## glassy Si–Al–O–N (20.4 at.% Si, 19.6 at.% Al, 39.6 at.% O and 20.4 at.% N)
HSE06 results
remark: a learned potential made the glass
computed bandgap energy with band tails included: 4.536 eV

## amorphous Al64Si36 oxynitride with 9% N
r2SCAN results
remark: a learned potential made the glass
computed bandgap energy with band tails included: 3.922 eV

## amorphous Si79Y15Al6 oxynitride with 30% N
HSE06 results
remark: a learned potential made the glass
computed bandgap energy with band tails included: 4.640 eV

## glassy Si–La–O–N (32 at.% Si, 5.2 at.% La, 44.6 at.% O and 18.2 at.% N)
HSE06 results
remark: a learned potential made the glass
computed bandgap energy with band tails included: 4.632 eV

## amorphous Si42Mg32Ta26 oxide
HSE06 results
remark: a learned potential made the glass
computed bandgap energy with band tails included: 5.132 eV

## glassy Mg–Si–Al–Ti–O (14.2 at.% Mg, 12.6 at.% Si, 8.7 at.% Al, 4 at.% Ti and 60.5 at.% O)
HSE06 results
remark: a learned potential made the glass
computed bandgap energy with band tails included: 4.813 eV